At the r2SCAN+rVV10 with HSE06 band edges level, Pm-3m ThRh3(110)/Cmce P(010) (remark: this method failed a lab check: a barrier's change between two metals on one substrate) shows a Schottky barrier Φn of 0.248 eV and a Schottky barrier Φp of 0.144 eV.

At the HSE level, CsRb2CaF5 (space group #71) shows a calculated energy gap of 7.75 eV.

At the r²SCAN level, lithium hexafluorotantalate (space group #148) shows a highest polar LO phonon frequency of 674 cm-1.

According to r²SCAN, MnAu7 (space group Fm-3m) has a d ln μ/d ln V of the magnetic moment μ of 0.24 and an incompressibility K of 145 GPa.

At the r²SCAN level, CaAu4InGa2 (space group #166) shows a per-atom electron population of the occupied Ga(4s) states of 1.5, a DOS-weighted average of E − EF over occupied Ga 4s states of -6.38 eV, a per-atom electron population of the occupied Ga(4p) states of 2.4 and a DOS-weighted average of E − EF over occupied Ga 4p states of -3.67 eV.

According to r²SCAN, tungsten digermanide (space group #62) has a W rms displacement from equilibrium along a, ⟨u_a²⟩^(1/2), at 298 K of 0.050 angstrom, a √⟨u_b²⟩ of W at 298 K of 0.049 angstrom, a root mean square atomic displacement (W, ∥ c, 298 K) of 0.046 angstrom, a Ge rms displacement from equilibrium along a, ⟨u_a²⟩^(1/2), at 298 K of 0.060 angstrom, a √⟨u_b²⟩ of Ge at 298 K of 0.060 angstrom and a root mean square atomic displacement (Ge, ∥ c, 298 K) of 0.061 angstrom.

At the r²SCAN level, CuAgZn6 (space group #123) shows a Fermi-level DOS projected onto Cu 3d orbitals (per eV per Cu atom) of 0.049, a Fermi-level DOS projected onto Ag 4d orbitals (per eV per Ag atom) of 0.026 and a Fermi-level DOS projected onto Zn 3d orbitals (per eV per Zn atom) of 0.004.

According to HSEsol, MgHg2Zn3Te6 (space group P3m1) (-1.2% biaxial strain in the (10-10) plane) has a calculated energy gap of 1.04 eV.

According to r²SCAN, ScHf2Ti3N6 (space group C2/m) has a wavelength at the reflectance minimum of 390 nm and a reflectivity at the bottom of the spectral dip of 14 %.

At the r2SCAN+rVV10 level, CaMgTe2 (space group #59) shows a per-atom electron population of the occupied Te(5s) states of 1.9, a Te 5s-band center vs. VBM (occupied states) of -10.39 eV, a per-atom electron population of the occupied Te(5p) states of 5.4 and a Te 5p-band center vs. VBM (occupied states) of -1.94 eV.

According to r2SCAN+rVV10 with HSE06 band edges, Ni on Cd's site in CdSiSb2 (space group I-42d) has a zero-phonon line energy E_ZPL for capture of an electron by the defect with charge 0 of 0.64 eV, a Franck–Condon relaxation energy on electron trapping by the 0 charge state of 0.08 eV, a PL band maximum ħω_max for radiative capture of a CBM electron in charge state 0 of 0.57 eV and a full width at half maximum of the emission band at room temperature for electron capture at charge 0 of 0.15 eV.

At the GGA-PBEsol level, CaSn2 (space group Cmcm) shows a lowest optical phonon frequency at Γ (imaginary shown as negative) of 42.85 cm-1.

At the r2SCAN+rVV10 level, C2H10N2O8P2Zn2 (space group #15) shows a hull distance of 47 meV/atom, a cohesive energy of 4.35 eV atom⁻¹ and a density of 2.71 g/cm3.

At the r2SCAN+U level, ZnSc2CrO6 (space group #1) shows a density of 4.57 g/cm3 and an energy relative to competing phases of 70 meV/atom.

At the HSE06 + spin-orbit coupling level, Ba2In2O5 (space group P4/mmm) shows a 900 K conductivity-to-relaxation-time ratio (undoped) of 0.00097 ×10¹⁸ per Ω m s.

According to GGA-PBEsol, ScNb3O (space group #123) has a volume per atom of 15.5 Å3/atom.